[r2SCAN+U and HSE06] FeO6SbTi in P42nm: largest longitudinal component of the piezoelectric stress tensor in any direction = 0.38 C m⁻², longitudinal piezoelectric d constant maximised over direction = 1.3 pC/N, maximum piezoelectric strain constant in shear = 2.5 pC/N, magnitude of dh = 1.6 pC/N, maximum longitudinal piezoelectric voltage coefficient g33* = 5.5 mV m/N, max. coupling kt² = 0.2 %
[r2SCAN+rVV10 with HSE06 band edges] Ir(111)/orthorhombic perovskite-type CaSnO3(001) interface: Ec − EF at the interface = 1.22 eV